Computed values

Within the study of adsorption in HSE06 (starting from r2SCAN's structures), the wurtsalt ZnZrN2 (11-20) surface is found to have a HSE06 ΔE_ads(H) of -0.10 eV.
Within the study of adsorption in HSE06 (starting from r2SCAN's structures), the (130) surface of Hf4GaC2 [Cmcm] is found to have a HSE06 ΔE_ads(H) of -1.44 eV, a HSE06 ΔE_ads(Cl) of -2.81 eV and a HSE06 adsorption energy difference ΔE_H* − ΔE_Cl* of 1.37 eV.